Computed values

crystal, symmetry, functional, result
Ni2Sb, P4/nmm, r2SCAN meta-GGA, E_hull 45 meV atom⁻¹; atomization energy per atom 4.07 eV atom⁻¹; DOS at the Fermi level 0.68 per eV per atom; unrenormalized Sommerfeld coefficient γ_0 4.83 mJ/(mol K²); calculated density 9.26 g cm⁻³; formation energy with SOC -0.121 eV atom⁻¹
Y4Ru3Ag, P4/mmm, r2SCAN meta-GGA, E_hull 15 meV atom⁻¹; atomization energy per atom 5.13 eV atom⁻¹; DOS at the Fermi level 0.41 per eV per atom; unrenormalized Sommerfeld coefficient γ_0 7.76 mJ/(mol K²); calculated density 7.79 g cm⁻³
MoCr3, Fm-3m, r2SCAN meta-GGA, E_hull 92 meV atom⁻¹; atomization energy per atom 3.93 eV atom⁻¹; DOS at the Fermi level 0.22 per eV per atom; unrenormalized Sommerfeld coefficient γ_0 2.08 mJ/(mol K²); calculated density 7.75 g cm⁻³
Ba2Y(BO3)2Cl, P21/m, r2SCAN meta-GGA, lattice vibrational entropy at 50 K 30 J/(mol K); lattice vibrational entropy at 100 K 91 J/(mol K); lattice vibrational entropy at 200 K 197 J/(mol K); lattice vibrational entropy at 298 K 276 J/(mol K); lattice vibrational entropy at 600 K 445 J/(mol K); lattice vibrational entropy at 1000 K 586 J/(mol K)
FeScTaO5, P21/c, "PET-OMat, harmonic, at constant volume, on a structure that the potential relaxed and DFT didn't", harmonic heat capacity at 298 K by a learned potential 156.8 J/(mol K)
Au5Bi2, C2/m, r2SCAN meta-GGA, E_hull 59 meV atom⁻¹; atomization energy per atom 3.04 eV atom⁻¹; DOS at the Fermi level 0.33 per eV per atom; unrenormalized Sommerfeld coefficient γ_0 5.46 mJ/(mol K²); calculated density 15.35 g cm⁻³; formation energy with SOC 0.099 eV atom⁻¹
RhPt3Sn2, Pmc21, r2SCAN meta-GGA, E_hull 77 meV atom⁻¹; atomization energy per atom 5.22 eV atom⁻¹; DOS at the Fermi level 0.32 per eV per atom; unrenormalized Sommerfeld coefficient γ_0 4.56 mJ/(mol K²); calculated density 15.17 g cm⁻³; formation energy with SOC -0.343 eV atom⁻¹
ZnS2O6F2, P-3, r2SCAN+rVV10, heat capacity C_v at 50 K 42 J/(mol K); heat capacity C_v at 100 K 89 J/(mol K); heat capacity C_v at 200 K 144 J/(mol K); heat capacity C_v at 298 K 179 J/(mol K); heat capacity C_v at 600 K 234 J/(mol K); heat capacity C_v at 1000 K 257 J/(mol K)
TlNbOBr4, C2, r2SCAN+rVV10, lattice vibrational entropy at 50 K 63.7 J/(mol K); lattice vibrational entropy at 100 K 135.8 J/(mol K); lattice vibrational entropy at 200 K 233.1 J/(mol K); lattice vibrational entropy at 298 K 296.1 J/(mol K); lattice vibrational entropy at 600 K 413.0 J/(mol K); lattice vibrational entropy at 1000 K 500.5 J/(mol K)
Co2NiRhAl4, R-3m, r2SCAN meta-GGA, E_hull 13 meV atom⁻¹; atomization energy per atom 4.96 eV atom⁻¹; DOS at the Fermi level 0.21 per eV per atom; unrenormalized Sommerfeld coefficient γ_0 3.92 mJ/(mol K²); calculated density 6.61 g cm⁻³
CaLa3Ga4, P4/mmm, r2SCAN meta-GGA, E_hull 89 meV atom⁻¹; atomization energy per atom 3.74 eV atom⁻¹; DOS at the Fermi level 0.66 per eV per atom; unrenormalized Sommerfeld coefficient γ_0 12.56 mJ/(mol K²); calculated density 5.80 g cm⁻³
Au3Sb, Cmcm, r2SCAN meta-GGA, E_hull 116 meV atom⁻¹; atomization energy per atom 3.11 eV atom⁻¹; DOS at the Fermi level 0.29 per eV per atom; unrenormalized Sommerfeld coefficient γ_0 2.68 mJ/(mol K²); calculated density 14.93 g cm⁻³; formation energy with SOC 0.108 eV atom⁻¹